{"formula": "B₂CrRu₅Ta₂", "sg": "P4/mbm, #127", "xc": "r2SCAN", "formation energy [eV per atom]": -0.47}